Calculated properties

## amorphous Hf23.8Ta6.5Al2.3O67.4
r2SCAN+rVV10 results
remark: a learned potential made the glass
mass per unit volume: 8.823 g/cm³
Young's modulus E: 145.472 GPa
mean number of nearest neighbours around a cation: 6.253
average bond distance: 2.072 angstrom
energy of formation: -3.546 eV/atom

## Tl3UPu3Se8 in #166
r2SCAN+rVV10 results
energy above hull (E_hull): 21 meV/atom
cohesive energy of the solid: 4.46 eV/atom
crystal density: 7.76 g/cm³

## VO3H in #11
r2SCAN+rVV10 results
energy above hull (E_hull): 19 meV/atom
cohesive energy of the solid: 5.22 eV/atom
crystal density: 3.20 g/cm³

## SrIrF6 in #12
r2SCAN results
electron DOS effective mass: 9.0 mₑ
effective density of states for electrons at T = 300 K: 6.7e+20 cm^-3
energy difference from the first conduction band to the next with the same spin: 2.78 eV
energy separation to the opposite-spin conduction band minimum: 2.47 eV
hole effective mass mh*: 13 mₑ
density-of-states mass md* for holes: 8.6 mₑ

## K2AuAsS4 in P21/m
r2SCAN+rVV10 results
electron DOS effective mass: 0.48 mₑ
effective density of states for electrons at T = 300 K: 8.3e+18 cm^-3
energy distance from the lowest conduction band to the next: 0.99 eV
hole effective mass mh*: 1.1 mₑ
density-of-states mass md* for holes: 2.2 mₑ
effective density of states at the valence band edge at 300 K: 8.5e+19 cm^-3

## AgPdO2 in #10
r2SCAN+rVV10 results
V/N: 13.0 A^3/atom

## NaMgAl(SO4)3 in R3c
r2SCAN shifted to the HSE06 gap results
photon energy at which the direct absorption coefficient reaches 1 μm⁻¹: 8.78 eV
theoretical absorption edge offset above Eg: 1.31 eV
photon energy at which the direct absorption coefficient reaches 10 μm⁻¹: 9.69 eV
α_dir(589 nm): 0.00 per μm
maximum theoretical PV efficiency for a 0.5-micrometer-thick absorber (direct absorption only): 0.0 %

## Ca3YIn4 in #123
r2SCAN results
remark: metallic, and in good metals electrons carry most of the heat
B/G: 1.81
longitudinal elastic wave velocity (vl): 3.85 km/s
shear-wave speed cs: 2.17 km/s
Debye velocity: 2.42 km/s
Debye temperature θD: 238 K
minimal lattice thermal conductivity (k_min): 0.50 W/(m K)

## LaBePuN3 in #2
r2SCAN results
electron DOS effective mass: 1.2 mₑ
effective density of states for electrons at T = 300 K: 3.2e+19 cm^-3
energy difference from the first conduction band to the next with the same spin: 0.05 eV
energy separation to the opposite-spin conduction band minimum: 0.27 eV
hole effective mass mh*: 9.7 mₑ
density-of-states mass md* for holes: 8.7 mₑ

## NaNO3(10-14) deposited on SrO(100)
r2SCAN+rVV10 with HSE06 band edges results
band offset VBM(NaNO3) − VBM(SrO): -3.27 eV
band offset CBM(NaNO3) − CBM(SrO): -2.92 eV

## Ti4CuGa in #65
r2SCAN results
density of states at the Fermi level: 0.83 per eV per atom

## Au2RuF8 in #2
r2SCAN+rVV10 results
second-order elastic constant C44: 15.5 GPa
second-order elastic constant C55: 9.9 GPa
second-order elastic constant C66: 8.3 GPa
second-order elastic constant C14: 9.6 GPa
second-order elastic constant C15: -3.0 GPa
second-order elastic constant C16: -1.5 GPa

## MgCdS2 in P-4m2, Tl on Mg's site
r2SCAN, against HSE06's band edges results
donor depth below Ec: 1.05 eV
acceptor level position above Ev: 2.43 eV
depth of the deepest CTL from the closest band edge: 1.05 eV

## Ti2Se3S in Pm
r2SCAN+rVV10 results
localized surface plasmon resonance quality factor −ε1/ε2 at 633 nm: 0.20
total solar absorptance of an opaque surface: 58 %
light transmittance τv of a 10 nm layer: 51 %
width of the energy range where the principal components of Re ε differ in sign: 0.00 eV
interband ε2 averaged over 800–2500 nm: 14

## TiWO4 in #141
r2SCAN+U results
crystal density: 8.43 g/cm³
energy relative to competing phases: 127 meV/atom

## SrMn6O12 in #12
r2SCAN+U results
second-order elastic constant C11: 209 GPa
second-order elastic constant C12: 74.6 GPa
second-order elastic constant C13: 105 GPa
second-order elastic constant C22: 327 GPa
second-order elastic constant C23: 106 GPa
second-order elastic constant C33: 211 GPa

## film of ScNi2Ga on Si(001)
r2SCAN results
interface energy per unit area: 0.02 J/m²

## V5W7 in #12
r2SCAN results
real part of the dielectric function at 633 nm: -0.80
imaginary part of the dielectric function at 633 nm: 25

## BiFeO3 in #6
r2SCAN+U results
Fe-projected spin moment magnitude from a calculation with spin-orbit coupling: 3.75 Bohr magnetons

## amorphous FeB (atomic ratio Fe:B = 66:34)
r2SCAN results
remark: a learned potential made the glass
mass per unit volume: 7.085 g/cm³
average coordination number Z: 11.975
average bond distance: 2.388 angstrom
energy of formation: -0.053 eV/atom

## monolayer WSSe (Se side down) on PtTe
r2SCAN+rVV10 results
Wad (unrelaxed): 0.328 J/m²
vertical distance between the monolayer and the surface: 3.506 angstrom
contact work function: 4.774 eV
E_vac(with sheet) − E_vac(without sheet): 0.657 eV

## Ba3In2O6 in #139
r2SCAN results
first-neighbor distance r(In–O): 2.08 angstrom
first-neighbor distance r(Ba–O): 2.57 angstrom

## Ca3PtAl3Ge2 in #189
r2SCAN results
λ: 0.28
proportion of the total e-ph coupling strength λ carried by the three lowest-lying branches: 14 %
critical temperature for superconductivity: 0.00 K
Tc^aniso: 0.00 K
electronic heat capacity coefficient renormalised by electron-phonon coupling: 7.9 mJ/(K² mol of formula units)
DOS at EF summed over both spin channels: 0.29 per eV per atom

## alpha-Al2O3
r2SCAN+D3 results
heat of formation: -3.35 eV/atom
measured: formation enthalpy -1675 kJ/mol (α, 298 K)